{"compound": "CaCu2O2", "space_group": "I41/amd", "method": "DFT (r2SCAN)", "nearest neighbours (Cu–O) [Å]": 1.84, "nearest neighbours (Ca–O) [Å]": 2.27}
{"compound": "Hf3Mn4Ge4", "space_group": "Immm", "method": "DFT (r2SCAN)", "nearest neighbours (Mn–Ge) [Å]": 2.43, "nearest neighbours (Hf–Ge) [Å]": 2.84}